Computed values

Task: estimate the r2SCAN+rVV10 result for a-C₀.₆₁Si₀.₂₅H₀.₁₄ (2.290 g/cc) (remark: a learned potential made the glass; this method failed its lab check; its conductivities tend to be low).
Answer: thermal conductivity (Allen-Feldman, 300 K) 0.996 W/mK and thermal diffusivity α at 300 K 0.539 mm²/s